1. FeCoCdF6 (No. 102): r2SCAN+U energy above hull 26 meV/atom, density 4.84 g/cm³
2. AlSc2Li3S6 (No. 12): r2SCAN energy above hull 44 meV/atom, cohesive energy 4.64 eV/atom, density 2.64 g/cm³
3. BiNd2Cs3Se6 (No. 12): r2SCAN+rVV10 (remark: 4f levels left out) energy above hull 2 meV/atom, density 5.58 g/cm³, formation energy with spin-orbit coupling -1.636 eV/atom
4. Ca(O2)Br (C2/m): r2SCAN energy above hull 80 meV/atom, cohesive energy 3.88 eV/atom, density 3.20 g/cm³
5. Cd4PbTe5 (No. 44): r2SCAN+rVV10 energy above hull 77 meV/atom, cohesive energy 2.53 eV/atom, density 5.85 g/cm³, formation energy with spin-orbit coupling -0.413 eV/atom
6. PrLa2K3S6 (No. 12): r2SCAN+rVV10 (remark: 4f levels left out) energy above hull 0.0 meV/atom, density 3.55 g/cm³
7. SrLaFeRuO6 (Pc): r2SCAN+U energy above hull 8 meV/atom, density 6.52 g/cm³
8. CuCe2CsS4 (No. 63): r2SCAN+rVV10 energy above hull 0.0 meV/atom, cohesive energy 5.14 eV/atom, density 4.79 g/cm³
9. bismuth selenite (Bi2(SeO3)3) (No. 14): r2SCAN energy above hull 0.0 meV/atom, cohesive energy 3.75 eV/atom, density 6.07 g/cm³, formation energy with spin-orbit coupling -0.975 eV/atom; vs observed: Bi2(SeO3)3 (phase not stated): formation enthalpy = -1403.2 kJ/mol (298 K)
10. InAuO2 (No. 166): r2SCAN energy above hull 26 meV/atom, cohesive energy 4.05 eV/atom, density 9.67 g/cm³, formation energy with spin-orbit coupling -1.160 eV/atom
11. potassium tetraselenoantimonate (K3SbSe4) (No. 161): r2SCAN+rVV10 energy above hull 0.0 meV/atom, cohesive energy 3.07 eV/atom, density 3.67 g/cm³, formation energy with spin-orbit coupling -1.026 eV/atom
12. SnGe2Te3 (No. 164): r2SCAN+rVV10 energy above hull 36 meV/atom, cohesive energy 3.29 eV/atom, density 6.43 g/cm³, formation energy with spin-orbit coupling -0.095 eV/atom
13. Bi2LaK3S6 (No. 12): r2SCAN+rVV10 energy above hull 0.0 meV/atom, cohesive energy 3.92 eV/atom, density 4.38 g/cm³, formation energy with spin-orbit coupling -1.313 eV/atom
14. MgCuBiS3 (No. 11): r2SCAN energy above hull 78 meV/atom, cohesive energy 3.51 eV/atom, density 5.43 g/cm³, formation energy with spin-orbit coupling -0.668 eV/atom
15. Al2Fe2Bi2O9 (No. 55): r2SCAN+U energy above hull 17 meV/atom, density 6.34 g/cm³, formation energy with spin-orbit coupling -2.099 eV/atom
16. SnNSe (P21/c): r2SCAN+rVV10 energy above hull 73 meV/atom, cohesive energy 3.92 eV/atom, density 4.22 g/cm³, formation energy with spin-orbit coupling -0.255 eV/atom
17. NdP5O14 (Pmna): r2SCAN (remark: 4f levels left out) energy above hull 0.0 meV/atom, density 3.32 g/cm³; vs observed: NdP5O14 (P21/c): density = 3.408 g/cm³ (single crystal)
18. cesium tetrachloroaurate (CsAuCl4) (No. 15): r2SCAN+rVV10 energy above hull 0.0 meV/atom, cohesive energy 2.85 eV/atom, density 4.34 g/cm³, formation energy with spin-orbit coupling -1.219 eV/atom; vs observed: density = 4.118 g/cm³ (monoclinic)
19. CoCaO3 (No. 11): r2SCAN+U energy above hull 100 meV/atom, density 4.90 g/cm³
20. SiC3H9Cl (No. 11): r2SCAN+rVV10 energy above hull 10 meV/atom, cohesive energy 3.96 eV/atom, density 1.20 g/cm³
21. Tl2O (R-3m): r2SCAN+rVV10 energy above hull 0.0 meV/atom, cohesive energy 3.20 eV/atom, density 10.4 g/cm³, formation energy with spin-orbit coupling -0.602 eV/atom; vs observed: cohesive energy = 2.69 eV per atom (heats of formation), density = 10.36 g/cm³ (rhombohedral), formation enthalpy = -42.2 kcal/mol
22. ScGeF7 (No. 11): r2SCAN energy above hull 0.0 meV/atom, cohesive energy 4.91 eV/atom, density 3.80 g/cm³
23. RuZnCuO4 (No. 74): r2SCAN+U energy above hull 43 meV/atom, density 6.37 g/cm³
24. Na2InCO7P (No. 11): r2SCAN energy above hull 20 meV/atom, cohesive energy 5.04 eV/atom, density 3.29 g/cm³
25. BaIn2UBr8 (P2/m): r2SCAN+U energy above hull 93 meV/atom, density 4.20 g/cm³
26. Zn3LuP3 (No. 194): r2SCAN energy above hull 0.0 meV/atom, cohesive energy 3.41 eV/atom, density 5.83 g/cm³
27. NaIn(AsO4)F (C2/c): r2SCAN energy above hull 0.0 meV/atom, cohesive energy 4.29 eV/atom, density 4.58 g/cm³
28. C10H14MnO12 (No. 15): r2SCAN+U+rVV10 energy above hull 245 meV/atom, density 1.90 g/cm³
29. RbSeF5 (No. 62): r2SCAN energy above hull 0.0 meV/atom, cohesive energy 3.35 eV/atom, density 3.65 g/cm³
30. PuCs2F6 (No. 164): r2SCAN+U energy above hull 0.0 meV/atom, density 5.55 g/cm³
31. C26H38N4O8P2 (No. 2): r2SCAN+rVV10 energy above hull 147 meV/atom, cohesive energy 4.72 eV/atom, density 1.50 g/cm³
32. TlHoF6 (R-3): r2SCAN (remark: 4f levels left out) energy above hull 88 meV/atom, density 5.28 g/cm³, formation energy with spin-orbit coupling -3.169 eV/atom